Computed values

r²SCAN+U predicts that UCdCsBr6 (space group P312) has an electron density-of-states effective mass of 0.49 m_e, an effective density of states for electrons at T = 300 K of 8.7e+18 cm^-3, a ΔE to next CB (same spin) of 0.96 eV, an absolute energy difference between the majority- and minority-spin conduction band edges of 0.08 eV, a hole DOS mass mdh of 29 m_e and a VB effective density of states at 300 K of 3.8e+21 cm^-3.